compound & space group & case & theory & remark & result \\
\hline
Ca₃Ir & Pnma, no. 62 & - & r2SCAN meta-GGA & - & energy above the convex hull 0.0 meV/atom; crystal binding energy relative to isolated atoms 3.67 eV per atom; electronic density of states at the Fermi level N(EF) 0.43 per eV per atom; bare Sommerfeld coefficient 4.04 mJ/(mol K²); calculated density 4.51 g/cm^3; energy of formation including the spin-orbit interaction -0.301 eV per atom \\
V₂GaN & R3̄m, no. 166 & - & r2SCAN meta-GGA & - & energy above the convex hull 46 meV/atom; crystal binding energy relative to isolated atoms 5.07 eV per atom; electronic density of states at the Fermi level N(EF) 0.62 per eV per atom; bare Sommerfeld coefficient 5.80 mJ/(mol K²); calculated density 6.45 g/cm^3 \\
CaZn2In2 & I4/mmm & - & r2SCAN meta-GGA & - & energy above the convex hull 43 meV/atom; crystal binding energy relative to isolated atoms 2.31 eV per atom; electronic density of states at the Fermi level N(EF) 0.36 per eV per atom; bare Sommerfeld coefficient 4.20 mJ/(mol K²); calculated density 5.97 g/cm^3 \\
CoRuP2 & P21/m & - & PBEsol+DMFT & - & Sommerfeld coefficient γ 2.840 mJ/(mol K²) \\
SmCoSi & P4/nmm, no. 129 & under 3 GPa pressure & PBEsol+DMFT & - & Sommerfeld coefficient γ 7.566 mJ/(mol K²) \\
BaHg₃Sb & I4mm, no. 107 & - & r2SCAN+rVV10 & - & energy above the convex hull 0.0 meV/atom; crystal binding energy relative to isolated atoms 1.98 eV per atom; electronic density of states at the Fermi level N(EF) 0.18 per eV per atom; bare Sommerfeld coefficient 2.10 mJ/(mol K²); calculated density 9.72 g/cm^3; energy of formation including the spin-orbit interaction -0.560 eV per atom \\
non-crystalline Si$_{0.58}$Al$_{0.33}$Ti$_{0.09}$O$_{1.84}$ & - & - & r2SCAN+rVV10 & a learned potential made the glass & S_vib at T = 300 K 1.74 k_B per atom; energy of zero-point motion 97.7 meV/atom \\
ordered Cd₀.₅Hg₀.₅O & R3̄m, no. 166 & - & GGA-PBEsol & - & S at 298.15 K 61.84 J/(mol K) \\
Zr₃NiO & Cmcm, no. 63 & - & r2SCAN meta-GGA & - & 50 K vibrational entropy 10.5 J/(mol K); 100 K vibrational entropy 43.0 J/(mol K); 200 K vibrational entropy 103.5 J/(mol K); 298 K vibrational entropy 147.0 J/(mol K); 600 K vibrational entropy 229.5 J/(mol K); 1000 K vibrational entropy 292.5 J/(mol K) \\
CoAgAs & P2₁/c, no. 14 & - & a learned potential, harmonic, on a structure that the potential relaxed and DFT didn't & - & ω_upper/ω_lower of the lowest phonon gap (MLIP, 1 if none) 1; EZP (ML potential) 31.8 meV/atom; MLIP vibrational entropy S_vib at 298 K 99.9 J/(mol K) \\
BiSb₉ & Cm, no. 8 & - & r2SCAN+rVV10 & - & energy above the convex hull 3 meV/atom; crystal binding energy relative to isolated atoms 2.77 eV per atom; electronic density of states at the Fermi level N(EF) 0.04 per eV per atom; bare Sommerfeld coefficient 0.9 mJ/(mol K²); calculated density 6.93 g/cm^3; energy of formation including the spin-orbit interaction 0.006 eV per atom \\
Ti6C2N & P42/mnm & - & PBEsol+DMFT & - & Sommerfeld coefficient γ 18.432 mJ/(mol K²) \\
ThCr2Si2-type LaNi₂As₂ & - & - & r2SCAN meta-GGA & - & energy above the convex hull 41 meV/atom; crystal binding energy relative to isolated atoms 4.69 eV per atom; electronic density of states at the Fermi level N(EF) 0.48 per eV per atom; bare Sommerfeld coefficient 5.70 mJ/(mol K²); calculated density 7.80 g/cm^3 \\
Hf₂C & P3̄m1, no. 164 & - & a learned potential, harmonic, at constant volume, without any electrons' part, on a structure that the potential relaxed and DFT didn't & - & harmonic heat capacity at 298 K by a learned potential 61.8 J/(mol K) \\
TmCo₃P₂ & Pmmn, no. 59 & - & r2SCAN meta-GGA & - & energy above the convex hull 1 meV/atom; electronic density of states at the Fermi level N(EF) 0.43 per eV per atom; bare Sommerfeld coefficient 6.06 mJ/(mol K²); calculated density 8.92 g/cm^3; non-4f contribution to the total magnetic moment 1.08 μB per formula unit \\
Cu9Al4 with Zn on 14 of 36 Cu sites & - & - & r2SCAN meta-GGA & - & volume change vs. the unreacted elements -3.58 %; heat of formation (ΔH_form) -0.1455 eV/atom; energy relative to the lowest-energy decomposition products 0.0385 eV/atom \\
VSn2S3Se3 & R3 & +2.4% biaxial strain in the (0001) plane & PBEsol+DMFT & - & Sommerfeld coefficient γ 9.432 mJ/(mol K²) \\
PdPt₇Bi₂P₂ & I4/mmm, no. 139 & - & r2SCAN meta-GGA & - & energy above the convex hull 24 meV/atom; crystal binding energy relative to isolated atoms 4.94 eV per atom; electronic density of states at the Fermi level N(EF) 0.52 per eV per atom; bare Sommerfeld coefficient 14.9 mJ/(mol K²); calculated density 14.37 g/cm^3; energy of formation including the spin-orbit interaction -0.294 eV per atom \\
Rb₂Pa₂PuSe₆ & C2/m, no. 12 & - & r2SCAN+rVV10 & - & energy above the convex hull 26 meV/atom; crystal binding energy relative to isolated atoms 4.89 eV per atom; electronic density of states at the Fermi level N(EF) 0.37 per eV per atom; bare Sommerfeld coefficient 9.5 mJ/(mol K²); calculated density 5.96 g/cm^3; energy of formation including the spin-orbit interaction -1.662 eV per atom \\
AgAl with 4/10 of the Al sublattice occupied by Zn & - & - & r2SCAN meta-GGA & - & volume change vs. the unreacted elements -0.204 %; heat of formation (ΔH_form) -0.00350 eV/atom; energy relative to the lowest-energy decomposition products 0.023 eV/atom \\
Y₂Au₂In₃ & C2/m, no. 12 & - & r2SCAN meta-GGA & - & energy above the convex hull 75 meV/atom; crystal binding energy relative to isolated atoms 3.87 eV per atom; electronic density of states at the Fermi level N(EF) 0.41 per eV per atom; bare Sommerfeld coefficient 6.79 mJ/(mol K²); calculated density 9.35 g/cm^3; energy of formation including the spin-orbit interaction -0.704 eV per atom \\
Co₃Al₃Si₄ & Im3̄m, no. 229 & - & r2SCAN meta-GGA & - & heat capacity Cv at 50 K 22 J/(mol K); heat capacity Cv at 100 K 91 J/(mol K); heat capacity Cv at 200 K 181 J/(mol K); heat capacity Cv at 298 K 214 J/(mol K); heat capacity Cv at 600 K 240 J/(mol K); heat capacity Cv at 1000 K 246 J/(mol K) \\
HfVSb & I4/mmm & - & PBEsol+DMFT & - & Sommerfeld coefficient γ 4.179 mJ/(mol K²) \\
Ba₄PtAg & C2/c, no. 15 & - & r2SCAN+rVV10 & - & energy above the convex hull 65 meV/atom; crystal binding energy relative to isolated atoms 3.40 eV per atom; electronic density of states at the Fermi level N(EF) 0.79 per eV per atom; bare Sommerfeld coefficient 11.22 mJ/(mol K²); calculated density 5.06 g/cm^3; energy of formation including the spin-orbit interaction -0.348 eV per atom \\
Ca₂(O₂)F₂ & C2/m, no. 12 & - & r2SCAN meta-GGA & - & heat capacity Cv at 50 K 12.0 J/(mol K); heat capacity Cv at 100 K 52.8 J/(mol K); heat capacity Cv at 200 K 105.0 J/(mol K); heat capacity Cv at 298 K 124.8 J/(mol K); heat capacity Cv at 600 K 142.2 J/(mol K); heat capacity Cv at 1000 K 147.0 J/(mol K) \\
Zr₂ZnAs & P2₁/m, no. 11 & - & r2SCAN meta-GGA & - & energy above the convex hull 39 meV/atom; crystal binding energy relative to isolated atoms 4.78 eV per atom; electronic density of states at the Fermi level N(EF) 0.44 per eV per atom; bare Sommerfeld coefficient 4.12 mJ/(mol K²); calculated density 7.22 g/cm^3 \\
La2RhZn7 & P-4m2 & - & r2SCAN meta-GGA & - & energy above the convex hull 64 meV/atom; crystal binding energy relative to isolated atoms 2.76 eV per atom; electronic density of states at the Fermi level N(EF) 0.57 per eV per atom; bare Sommerfeld coefficient 13.4 mJ/(mol K²); calculated density 7.29 g/cm^3 \\
FeCo₂ & Cmmm, no. 65 & - & PBEsol+DMFT & not the ground state & Sommerfeld coefficient γ 27.141 mJ/(mol K²) \\
La₈Rh₃IrAu₄ & R3̄m, no. 166 & - & r2SCAN meta-GGA & - & energy above the convex hull 39 meV/atom; crystal binding energy relative to isolated atoms 5.11 eV per atom; electronic density of states at the Fermi level N(EF) 0.47 per eV per atom; bare Sommerfeld coefficient 17.8 mJ/(mol K²); calculated density 8.97 g/cm^3; energy of formation including the spin-orbit interaction -0.815 eV per atom \\
ZrCu₂Si₂ & I4/mmm, no. 139 & temperature: 300 & self-consistent phonons (a learned potential corrected by r2SCAN, on DFT's structure as the potential relaxed it when warm) & - & S_vib (300 K, SCPH, r2SCAN-corrected MLIP) 133.5 J/(mol K); temperature above which the structure is dynamically stable by SCPH with a machine-learning potential corrected to r2SCAN 0.0 K; anharmonicity score at 300 K for classical nuclei from SCPH with an r²SCAN-corrected ML potential 0.18 \\
LaVON & P4/nmm, no. 129 & - & r2SCAN meta-GGA & - & energy above the convex hull 214 meV/atom; crystal binding energy relative to isolated atoms 6.14 eV per atom; electronic density of states at the Fermi level N(EF) 0.39 per eV per atom; bare Sommerfeld coefficient 3.64 mJ/(mol K²); calculated density 5.52 g/cm^3 \\
YV₂Ga₂ & I4/mmm, no. 139 & - & PBEsol+DMFT & - & Sommerfeld coefficient γ 17.640 mJ/(mol K²) \\